DFT results

DFT-r2SCAN predicts that ZnMgSr$_{3}$ in Cmcm has a Mg-site V$_{zz}$ of -0.01 ×10²¹ V/m², a Zn-site V$_{zz}$ of 0.59 ×10²¹ V/m², an electric field gradient asymmetry η at the zinc nucleus of 0.03, a magnitude of C$_{Q}$(Zn) of 1.73 MHz and a highest Zn NQR frequency of 0.519 MHz. r2SCAN+rVV10 predicts that C$_{12}$H$_{8}$Cu$_{2}$N$_{4}$S$_{3}$ in P2/c has a Cu-site V$_{zz}$ of -6.36 ×10²¹ V/m², an electric field gradient asymmetry η at the copper nucleus of 0.52, a magnitude of C$_{Q}$(Cu) of 33.8 MHz and a highest Cu NQR frequency of 17.7 MHz. DFT-r2SCAN gives La8NiRuRh2 in P2/m a Ni-site V$_{zz}$ of -4.27 ×10²¹ V/m², an electric field gradient asymmetry η at the nickel nucleus of 0.82, a magnitude of C$_{Q}$(Ni) of 16.7 MHz, a highest Ni NQR frequency of 9.24 MHz, a Ru-site V$_{zz}$ of -4.89 ×10²¹ V/m² and an electric field gradient asymmetry η at the ruthenium nucleus of 0.94. DFT-r2SCAN gives YbSeO4 in Cmcm a Se-site V$_{zz}$ of -1.21 ×10²¹ V/m² and an electric field gradient asymmetry η at the selenium nucleus of 0.33. DFT-r2SCAN gives TiVW in P4/nmm a Ti-site V$_{zz}$ of -0.03 ×10²¹ V/m², a V-site V$_{zz}$ of -0.49 ×10²¹ V/m², an electric field gradient asymmetry η at the vanadium nucleus of 0.00, a magnitude of C$_{Q}$(V) of 0.618 MHz, a highest V NQR frequency of 0.132 MHz and a W-site V$_{zz}$ of 8.79 ×10²¹ V/m². DFT-r2SCAN predicts that Li$_{6}$KSbO$_{6}$ in R$\bar{3}$m has a K-site V$_{zz}$ of -2.27 ×10²¹ V/m², an electric field gradient asymmetry η at the potassium nucleus of 0.00, a magnitude of C$_{Q}$(K) of 3.31 MHz, a highest K NQR frequency of 1.66 MHz, a Li-site V$_{zz}$ of 0.21 ×10²¹ V/m² and an electric field gradient asymmetry η at the lithium nucleus of 0.29. DFT-r2SCAN predicts that IrCr$_{2}$B$_{2}$ in Immm has a Cr-site V$_{zz}$ of -0.48 ×10²¹ V/m², an electric field gradient asymmetry η at the chromium nucleus of 0.75, a magnitude of C$_{Q}$(Cr) of 1.75 MHz, a highest Cr NQR frequency of 0.952 MHz and a B-site V$_{zz}$ of 0.96 ×10²¹ V/m². DFT-r2SCAN predicts that CuCoLaGe$_{2}$ in I$\bar{4}$m2 has a Ge-site V$_{zz}$ of 8.75 ×10²¹ V/m², an electric field gradient asymmetry η at the germanium nucleus of 0.21, a magnitude of C$_{Q}$(Ge) of 41.5 MHz and a highest Ge NQR frequency of 6.89 MHz. DFT-r2SCAN predicts that PdYSr$_{2}$O$_{6}$ in P2$_{1}$/c has a Sr-site V$_{zz}$ of -4.17 ×10²¹ V/m², an electric field gradient asymmetry η at the strontium nucleus of 0.58, a magnitude of C$_{Q}$(Sr) of 30.8 MHz, a highest Sr NQR frequency of 4.98 MHz, an Y-site V$_{zz}$ of 0.80 ×10²¹ V/m² and an electric field gradient asymmetry η at the yttrium nucleus of 0.83. DFT-r2SCAN predicts that YRh3Si2 in Imma has an Y-site V$_{zz}$ of 4.95 ×10²¹ V/m², an electric field gradient asymmetry η at the yttrium nucleus of 0.60, a Si-site V$_{zz}$ of -3.59 ×10²¹ V/m² and an electric field gradient asymmetry η at the silicon nucleus of 0.69. DFT-r2SCAN predicts that GaNb$_{2}$B in P6$_{3}$/mmc has a Nb-site V$_{zz}$ of 3.62 ×10²¹ V/m², an electric field gradient asymmetry η at the niobium nucleus of 0.00, a magnitude of C$_{Q}$(Nb) of 28.0 MHz, a highest Nb NQR frequency of 4.67 MHz, a Ga-site V$_{zz}$ of -13.6 ×10²¹ V/m² and an electric field gradient asymmetry η at the gallium nucleus of 0.00. DFT-r2SCAN gives FeMn$_{5}$ in C2/m a Fe-site V$_{zz}$ of -1.55 ×10²¹ V/m² and an electric field gradient asymmetry η at the iron nucleus of 0.65. r2SCAN+U predicts that FeBiSr$_{2}$O$_{5}$ in Cmc2$_{1}$ has a Bi-site V$_{zz}$ of -60.6 ×10²¹ V/m², an electric field gradient asymmetry η at the bismuth nucleus of 0.16, a magnitude of C$_{Q}$(Bi) of 618 MHz, a highest Bi NQR frequency of 103 MHz, a Fe-site V$_{zz}$ of 8.09 ×10²¹ V/m² and an electric field gradient asymmetry η at the iron nucleus of 0.50. r2SCAN+rVV10 predicts that ScCuKSe$_{3}$ in P2$_{1}$/m has a K-site V$_{zz}$ of -1.03 ×10²¹ V/m², an electric field gradient asymmetry η at the potassium nucleus of 0.22, a magnitude of C$_{Q}$(K) of 1.50 MHz, a highest K NQR frequency of 0.756 MHz, a Cu-site V$_{zz}$ of 4.78 ×10²¹ V/m² and an electric field gradient asymmetry η at the copper nucleus of 0.93. DFT-r2SCAN predicts that Al$_{3}$Ag$_{2}$Ca in P6/mmm has an Al-site V$_{zz}$ of -0.65 ×10²¹ V/m², an electric field gradient asymmetry η at the aluminum nucleus of 0.10, a magnitude of C$_{Q}$(Al) of 2.31 MHz and a highest Al NQR frequency of 0.693 MHz. r2SCAN+rVV10 predicts that C$_{13}$H$_{17}$N$_{3}$O (aminophenazone) in P2$_{1}$ has an O-site V$_{zz}$ of -18.9 ×10²¹ V/m², an electric field gradient asymmetry η at the oxygen nucleus of 0.83, a magnitude of C$_{Q}$(O) of 11.7 MHz and a highest O NQR frequency of 3.19 MHz. DFT-r2SCAN gives VNi4Ir in C2/m a V-site V$_{zz}$ of -1.11 ×10²¹ V/m², an electric field gradient asymmetry η at the vanadium nucleus of 0.23, a magnitude of C$_{Q}$(V) of 1.40 MHz and a highest V NQR frequency of 0.299 MHz. r2SCAN+rVV10 predicts that C$_{12}$H$_{14}$CdCl$_{2}$N$_{2}$ in P2$_{1}$/c has a N-site V$_{zz}$ of -7.13 ×10²¹ V/m², an electric field gradient asymmetry η at the nitrogen nucleus of 0.25, a magnitude of C$_{Q}$(N) of 3.52 MHz, a highest N NQR frequency of 2.86 MHz, a Cd-site V$_{zz}$ of -7.25 ×10²¹ V/m² and an electric field gradient asymmetry η at the cadmium nucleus of 0.11. DFT-r2SCAN gives Pd$_{12}$CrY$_{3}$ in P4/mmm a Cr-site V$_{zz}$ of -0.55 ×10²¹ V/m², an electric field gradient asymmetry η at the chromium nucleus of 0.00, a magnitude of C$_{Q}$(Cr) of 2.01 MHz and a highest Cr NQR frequency of 1.01 MHz. DFT-r2SCAN predicts that LaSF (lanthanum fluorosulfide) in P6$_{3}$/mmc has a S-site V$_{zz}$ of 0.61 ×10²¹ V/m², an electric field gradient asymmetry η at the sulfur nucleus of 0.00, a magnitude of C$_{Q}$(S) of 1.03 MHz and a highest S NQR frequency of 0.513 MHz. DFT-r2SCAN predicts that NiNdC$_{2}$ in Amm2 has a Ni-site V$_{zz}$ of 2.03 ×10²¹ V/m², an electric field gradient asymmetry η at the nickel nucleus of 0.27, a magnitude of C$_{Q}$(Ni) of 7.97 MHz, a highest Ni NQR frequency of 4.03 MHz, a C-site V$_{zz}$ of -3.30 ×10²¹ V/m² and an electric field gradient asymmetry η at the carbon nucleus of 0.30. DFT-r2SCAN gives MgGeS$_{3}$O$_{12}$ in R3c a Mg-site V$_{zz}$ of 0.033 ×10²¹ V/m², an electric field gradient asymmetry η at the magnesium nucleus of 0.00, a magnitude of C$_{Q}$(Mg) of 0.159 MHz, a highest Mg NQR frequency of 0.048 MHz, a Ge-site V$_{zz}$ of -0.92 ×10²¹ V/m² and an electric field gradient asymmetry η at the germanium nucleus of 0.00. DFT-r2SCAN predicts that LaSc in P4/mmm has a La-site V$_{zz}$ of -3.45 ×10²¹ V/m², an electric field gradient asymmetry η at the lanthanum nucleus of 0.00, a magnitude of C$_{Q}$(La) of 17.2 MHz, a highest La NQR frequency of 3.68 MHz, a Sc-site V$_{zz}$ of 1.48 ×10²¹ V/m² and an electric field gradient asymmetry η at the scandium nucleus of 0.00. DFT-r2SCAN gives Fe5Ga2Al in I4/mmm a Ga-site V$_{zz}$ of -2.01 ×10²¹ V/m², an electric field gradient asymmetry η at the gallium nucleus of 0.00, a magnitude of C$_{Q}$(Ga) of 8.32 MHz, a highest Ga NQR frequency of 4.16 MHz, an Al-site V$_{zz}$ of 1.55 ×10²¹ V/m² and an electric field gradient asymmetry η at the aluminum nucleus of 0.00. r2SCAN+rVV10 gives TlScSe2 in P63/mmc a Tl-site V$_{zz}$ of -9.05 ×10²¹ V/m², an electric field gradient asymmetry η at the thallium nucleus of 0.00, a Sc-site V$_{zz}$ of -0.051 ×10²¹ V/m², an electric field gradient asymmetry η at the scandium nucleus of 0.00, a magnitude of C$_{Q}$(Sc) of 0.273 MHz and a highest Sc NQR frequency of 0.059 MHz. DFT-r2SCAN gives Ba3GdRu2O9 in P63/mmc a Gd-site V$_{zz}$ of -1.15 ×10²¹ V/m², an electric field gradient asymmetry η at the gadolinium nucleus of 0.12, a magnitude of C$_{Q}$(Gd) of 35.2 MHz, a highest Gd NQR frequency of 17.7 MHz, a Ru-site V$_{zz}$ of -9.73 ×10²¹ V/m² and an electric field gradient asymmetry η at the ruthenium nucleus of 0.06. DFT-r2SCAN gives CuBi$_{3}$O$_{6}$ in P2/m a Cu-site V$_{zz}$ of -10.3 ×10²¹ V/m², an electric field gradient asymmetry η at the copper nucleus of 0.02, a magnitude of C$_{Q}$(Cu) of 55.1 MHz and a highest Cu NQR frequency of 27.5 MHz. DFT-r2SCAN gives HfRb$_{2}$Si$_{2}$O$_{7}$ in P2$_{1}$/m a Hf-site V$_{zz}$ of 7.81 ×10²¹ V/m², an electric field gradient asymmetry η at the hafnium nucleus of 0.13, a magnitude of C$_{Q}$(Hf) of 637 MHz and a highest Hf NQR frequency of 136 MHz. r2SCAN+U gives MoCoF$_{6}$ in R$\bar{3}$ a Co-site V$_{zz}$ of 9.40 ×10²¹ V/m², an electric field gradient asymmetry η at the cobalt nucleus of 0.00, a magnitude of C$_{Q}$(Co) of 95.4 MHz, a highest Co NQR frequency of 20.4 MHz, a Mo-site V$_{zz}$ of 17.4 ×10²¹ V/m² and an electric field gradient asymmetry η at the molybdenum nucleus of 0.00. DFT-r2SCAN predicts that tetragonal tin monophosphide has a Sn-site V$_{zz}$ of -2.90 ×10²¹ V/m², an electric field gradient asymmetry η at the tin nucleus of 0.00, a P-site V$_{zz}$ of -2.13 ×10²¹ V/m² and an electric field gradient asymmetry η at the phosphorus nucleus of 0.00. DFT-r2SCAN predicts that Sn$_{2}$CaBa$_{3}$O$_{9}$ in P$\bar{3}$m1 has a Ca-site V$_{zz}$ of -1.37 ×10²¹ V/m², an electric field gradient asymmetry η at the calcium nucleus of 0.00, a magnitude of C$_{Q}$(Ca) of 1.35 MHz, a highest Ca NQR frequency of 0.290 MHz, a Sn-site V$_{zz}$ of 0.06 ×10²¹ V/m² and an electric field gradient asymmetry η at the tin nucleus of 0.00. DFT-r2SCAN gives GaPtBa$_{2}$O$_{6}$ in R$\bar{3}$m a Ga-site V$_{zz}$ of 0.29 ×10²¹ V/m², an electric field gradient asymmetry η at the gallium nucleus of 0.00, a magnitude of C$_{Q}$(Ga) of 1.19 MHz and a highest Ga NQR frequency of 0.593 MHz.